DFT results

Within r2SCAN, Y3Co2Ni7 (R-3m) is found to have a nearest neighbours (Co–Ni) of 2.39 Å, a nearest neighbours (Ni–Ni) of 2.46 Å, a nearest neighbours (Y–Ni) of 2.84 Å and a nearest neighbours (Y–Co) of 2.86 Å. amorphous Hf37La31Al25Ba7 oxide was studied in r2SCAN+rVV10 (remark: a learned potential made the glass), where its density equals 6.77 g/cm³. Y6AsTe3S2 (C2/m) was studied in r2SCAN+rVV10, where its states at the Fermi level per eV per atom of its element (Y 4d) equals 0.53, its states at the Fermi level per eV per atom of its element (As 4s) equals 0.004, its states at the Fermi level per eV per atom of its element (As 4p) equals 0.056, its states at the Fermi level per eV per atom of its element (Te 5s) equals 0.005, its states at the Fermi level per eV per atom of its element (Te 5p) equals 0.068 and its states at the Fermi level per eV per atom of its element (S 3p) equals 0.036. Within r2SCAN, Ni3Zn22 (C2/m) is found to have a volume of 14 Å³/atom. Ba2PdAu4Ge3 (P-4m2) was studied in r2SCAN, where its mean interband ε2 from 800 to 2500 nm equals 26. LaYIr2Ga4 (Amm2) was studied in r2SCAN, where its states at the Fermi level equals 0.65 per eV per atom. AgRuO3 (R-3c) was studied in HSE06, where its electronic permittivity equals 8.96, its refractive index equals 2.99, its birefringence equals 0.691, its reflectance below the gap equals 0.249 and its electronic polarisability equals 11.0 Å³ per formula unit. Within r2SCAN, ZrRuZn2 (Pmmn) is found to have a resistivity times mean free path along worst axis of 16.7 ×10⁻¹⁶ Ω m². Within rev-vdW-DF2, hexagonal BN (-2.4% strain applied along the [1-100] axis) (remark: doubtful) is found to have a hole mass (harmonic mean over directions) of 1.126 m_e. Within r2SCAN, Y2ScAu (Imm2) is found to have a volume of 26 Å³/atom. The (001) surface of Rb2S5 (P212121) (ending in Rb over S, from the bulk band edges) was studied in r2SCAN+rVV10, where its surface electron affinity equals 1.7 eV. ClO2 (Pbca) was studied in r2SCAN+rVV10, where its mean Bader charge (Cl) equals 1.73 e and its mean Bader charge (O) equals -0.87 e. Within r2SCAN+rVV10, DySI (Pmmn) (at a temperature of 300 K) is found to have a lattice thermal conductivity of 2.2 W/(m K), an isotopically pure lattice thermal conductivity of 2.3 W/(m K), a lattice thermal conductivity in 100 nm grains of 1.8 W/(m K), a lattice thermal diffusivity of 1.9 mm²/s, an isochoric heat capacity of 1.16 MJ/(m³ K) and a heat capacity weighted anharmonic linewidth percent of frequency of 1.9. KSr3PtO6 (R-3c) was studied in r2SCAN, where its site moments (Pt) equals 0.30 μB and its site moments (O) equals 0.10 μB. Within r2SCAN + spin-orbit coupling, free carriers (electrons) in Bi2PdO4 (P4/ncc) (remark: The undoped crystal's own electrons and holes change the coefficient by 10 μV/K or more up to 10¹⁹ per cm³ at 300 K, up to 10²⁰ at 600 K and up to 10²⁰ at 900 K, and the second set's often at heavier doping and lower temperature too. Those values, of which some even have their sign reversed, hang on the gap, and on giving electrons and holes the same relaxation time. r2SCAN usually makes a gap too narrow. HSE06 gives these bands a gap of 1.43 eV) is found to have a Seebeck coefficient at 600 K (doping 1e+19 per cm³) of -43 μV/K, a Seebeck coefficient at 600 K (doping 1e+20 per cm³) of -190 μV/K and a Seebeck coefficient at 600 K (doping 1e+21 per cm³) of -73 μV/K. Within r2SCAN, MnCo (Cm) is found to have a net magnetic moment of 0.0 μB/atom. Within r2SCAN, SrSnV2O8 (C2/c) (at a temperature of 600 K) is found to have a lattice thermal conductivity within one 100 nm grain (a) of 1.0 W/(m K), a lattice thermal conductivity within one 100 nm grain (b) of 1.4 W/(m K) and a lattice thermal conductivity within one 100 nm grain (c) of 1.0 W/(m K). Fe3CoGa (Cm) was studied in the RPA on formation and cohesion (on r2SCAN's orbitals) (remark: from ferromagnetic hcp Co), where its formation energy by the RPA equals -0.105 eV per atom. InB7P6As2 (P3m1) (-1.6% biaxial strain parallel to (0001)) was studied in HSE06+D3(BJ), where its calculated band gap equals 0.0 eV. Within HSE06, Ba3Fe2AlO9 (P-3m1) is found to have a sizes of the largest moments within atomic spheres (Fe) of 3.52 μB and a sizes of the largest moments within atomic spheres (O) of 0.13 μB. LiAcHf2N4 (Cmcm) was studied in r2SCAN, where its electrons per atom (filled shells, Ac 6d) equals 1.4, its band centre from the valence band top (filled shells, Ac 6d) equals -2.65 eV, its electrons per atom (filled shells, Ac 5f) equals 0.5, its band centre from the valence band top (filled shells, Ac 5f) equals -2.05 eV, its electrons per atom (filled shells, Hf 5d) equals 2.0 and its band centre from the valence band top (filled shells, Hf 5d) equals -2.96 eV. Within HSE03, Sn4SSeTe2 (R3m) (remark: doubtful: the gap is so narrow that the bands may be inverted) is found to have a mean electron effective mass of 0.17 m_e. Within HSE06, AcCdPO (P4/nmm) is found to have a calculated least direct gap of 2.00 eV, a calculated band gap with spin-orbit coupling of 1.92 eV and a calculated least direct gap with spin-orbit coupling of 1.92 eV. Within HSE06, antisite As on the Ga sublattice in ordered GaAs0.75P0.25 (P-43m) (remark: further charges may be stable) is found to have a transition level above valence band (+2/+1) of 0.60 eV, a transition level below conduction band (+2/+1) of 1.07 eV, a transition level above valence band (+1/0) of 0.94 eV and a transition level below conduction band (+1/0) of 0.73 eV.